Within PET-OMat-S (machine-learned potential), RhRuTiB (F$\bar{4}$3m, #216) is found to have a bulk modulus of 247 GPa. Within r2SCAN, the (10$\bar{1}$0) VNb$_{3}$S$_{6}$ surface (P6$_{3}$22, #182) (Nb$_{2}$S$_{4}$-terminated, with Nb$_{2}$VS$_{4}$ beneath) is found to have a work function of 4.32 eV.